DFT results

Within r2SCAN, trigonal Cu2CeLaGe2 (P-3m1, no. 164) is found to have an EFG tensor eigenvalue Vzz for La of -3.33 ×10²¹ V/m², an asymmetry parameter η of the La EFG tensor of 0.00, a La quadrupolar coupling magnitude of 16.6 MHz, a position of the highest-frequency peak in the lanthanum NQR spectrum of 3.55 MHz, an EFG tensor eigenvalue Vzz for Cu of 8.52 ×10²¹ V/m² and an asymmetry parameter η of the Cu EFG tensor of 0.00.
cubic Al7Li (Fm-3m, no. 225) (spin-orbit: if heavy) was studied in r²SCAN with the coupling to phonons, where its Sommerfeld constant from r2SCAN with any spin-orbit coupling correction included equals 8.74 mJ/(mol K²).
rhombohedral Zr2Mg2C (R-3m, no. 166) was studied in r2SCAN, where its volume equals 19.9 Å^3/atom.
tetragonal Al4Fe2SrSi2 (P4/mmm, no. 123) was studied in r2SCAN, where its shear modulus equals 63 GPa and its Young's modulus equals 153 GPa.
orthorhombic Sn4Pd2Ir2La3 (Immm, no. 71) was studied in r2SCAN, where its λ_dip (reflectance) equals 390 nm and its reflectance at the dip equals 41 %.
Within r²SCAN+rVV10, monoclinic Ba2SiSe4 (P2_1/m, no. 11) is found to have a maximum phonon wavenumber of 451 1/cm, a highest long-wavelength LO phonon frequency ωLO of 450 1/cm, a DOS-weighted average phonon frequency ωav of 149 1/cm, a Debye temperature θD from the average phonon frequency of 287 K, a maximum phonon gap of 173 1/cm and a vibrational energy at 0 K of 27.8 meV atom⁻¹.
Within r2SCAN, monoclinic CrZr5 (C2/m, no. 12) is found to have a density of states at the Fermi level of 1.31 per eV per atom.
monoclinic Ba2GeO2S2 (P2_1/m, no. 11) was studied in MACE-MPA-0 (machine-learned potential), where its shear modulus (VRH average) equals 18.23 GPa, its VRH Young's modulus equals 46.92 GPa, its ν_VRH equals 0.287, its speed of sound (longitudinal, polycrystalline) equals 3.688 km s⁻¹, its polycrystalline shear wave velocity equals 2.016 km s⁻¹ and its θD from elastic constants equals 233.8 K.
monoclinic Bi2CeRb3Se6 (C2/m, no. 12) was studied in r²SCAN+rVV10 shifted to the HSE06 gap, where its calculated onset energy in excess of the band gap Eg equals 1.59 eV, its absorption threshold for vertical transitions at α = 10 μm⁻¹ equals 4.43 eV, its direct absorption coefficient at 589 nm equals 0.00 per μm and its ideal solar cell efficiency for a 0.5 μm thick absorber with direct absorption only equals 1.4 %.
Within HSE06, a native Cu interstitial (Cu_i) in orthorhombic Cu3BiS3 (P2_12_12_1, no. 19) is found to have a donor level (1+/0) above Ev of 1.25 eV and a donor level (1+/0) below Ec of 0.46 eV.
tetragonal ZnFe4Ti3 (P4/mmm, no. 123) was studied in r2SCAN, where its EFG tensor eigenvalue Vzz for Zn equals -0.75 ×10²¹ V/m², its asymmetry parameter η of the Zn EFG tensor equals 0.00, its Zn quadrupolar coupling magnitude equals 2.22 MHz and its position of the highest-frequency peak in the zinc NQR spectrum equals 0.667 MHz.
Within r²SCAN+rVV10, trigonal Nb3SeBr7 (P3m1, no. 156) (evaluated at temperature T = 300 K) is found to have an intragrain lattice thermal conductivity along a for a grain size of 100 nm of 3.4 W m-1 K-1, a κL ∥ b (within one 100 nm grain) of 3.4 W m-1 K-1 and a single-grain lattice thermal conductivity κl (c axis, 100 nm grain) of 0.67 W m-1 K-1.